DFT results

Task: estimate the r2SCAN+rVV10 result for TiMoS3Te (P3m1) (remark: another spin order may be lower).
Answer: net moment per formula unit 0.69 μB

Task: estimate the rMS-RPBEl result for Zr3VSb2As2 (P-6m2) (remark: another spin order may be lower).
Answer: net magnetic moment 1.68 μB per formula unit

Task: estimate the r2SCAN result for Bi3SbTe6 (R3m).
Answer: magnetic moment 0.00 μB per formula unit

Task: estimate the r2SCAN+rVV10 result for molybdenum(V) sulfide (R-3m) (remark: the magnetic order is undecided).
Answer: total magnetic moment per formula unit 0.19 μB

Task: estimate the PBE result for LaCo3Sn7 (R-3c).
Answer: net moment per formula unit 0.00 μB

Task: estimate the r2SCAN result for Ag2GeO3 (P212121).
Answer: total magnetic moment 0.00 μB/formula unit

Q: What does HSE06 give for NaLiSnTeO6 (R3)?
A: The magnetic moment per formula unit is 0.00 μB.

Task: estimate the r2SCAN result for Ti5In2Sn (I4/mmm).
Answer: net magnetic moment per formula unit 0.00 μB

Task: estimate the r2SCAN+rVV10 result for BiO(HCO3) (C2/m).
Answer: total magnetic moment per formula unit 0.00 μB

Task: estimate the r2SCAN result for YMnSi (I4/mmm).
Answer: magnetic moment 0.00 μB/formula unit

Q: What does HSE06 give for Fe7Ni (Pmmm) (remark: another spin order may be lower)?
A: The total spin moment is 21.42 μB/formula unit.

Task: estimate the r2SCAN result for AgTcO3 (R-3c).
Answer: magnetic moment per formula unit 0.00 μB

Q: What does r2SCAN give for VCrMnIr (F-43m)?
A: The magnetic moment is 2.9 μB per formula unit.

Q: What does r2SCAN give for La2WN3 (C2/c)?
A: The magnetic moment per formula unit is 0.00 μB.

Q: What does r2SCAN give for MnPa2Se6 (P2_1/c)?
A: The net magnetic moment per formula unit is 5.00 μB.

Task: estimate the vdW-DF3-opt2 result for NbMn2 (P6_3/mmc) (remark: in its own antiferromagnetic order).
Answer: magnetic moment per formula unit 0.00 μB

Task: estimate the PBEsol result for TiAlCu3 (R3m).
Answer: net magnetic moment 0.21 μB/formula unit

Task: estimate the r2SCAN result for Ba5Ta4O14 (Amm2).
Answer: net magnetic moment 0.00 μB/formula unit

Task: estimate the r2SCAN+rVV10 result for PdIBr4 (P-1).
Answer: magnetic moment per formula unit 0.00 μB

Task: estimate the r2SCAN result for RhCo4 (I4/mmm) (remark: another spin order may be lower).
Answer: total magnetic moment 8.47 μB/formula unit

Q: What does r2SCAN give for MgPd5P (P4/mmm)?
A: The net magnetic moment per formula unit is 0.00 μB.

Q: What does r2SCAN+rVV10 give for KBaSb (P63/mmc)?
A: The net moment is 0.00 μB per formula unit.

Task: estimate the r2SCAN result for CaCr4Al8 (I4/mmm).
Answer: magnetic moment 0.00 μB/formula unit

Q: What does revTPSS give for PbSb2O6-type nickel antimonate (remark: other calculations of this phase find no net moment)?
A: The net magnetic moment per formula unit is 2.00 μB.

Task: estimate the LDA result for MnRuGe (P6_3/mmc) (remark: another spin order may be lower).
Answer: net moment 2.51 μB per formula unit

Task: estimate the r2SCAN result for LaZnGa (P6_3/mmc).
Answer: net magnetic moment per formula unit 0.00 μB

Q: What does r2SCAN+U give for Cu5PdGe5O14(CO4) (P1)?
A: The magnetic moment is 0.00 μB/formula unit.

Task: estimate the PBE result for europium carbodiimide (R-3m).
Answer: magnetic moment 7.0 μB per formula unit

Task: estimate the r2SCAN result for CuIn2PtO6 (R3) (remark: another spin order may be lower).
Answer: net moment 1.0 μB/formula unit

Q: What does HSEsol give for Ce3Ga3Ge2O10S3 (P-62c)?
A: The total spin moment per formula unit is 3.00 μB.

Task: estimate the r2SCAN0 result for RbYCl4 (P2/c).
Answer: magnetic moment 0.00 μB per formula unit

Q: What does r2SCAN give for Li4VO4F (P2_1)?
A: The total magnetic moment is 0.00 μB per formula unit.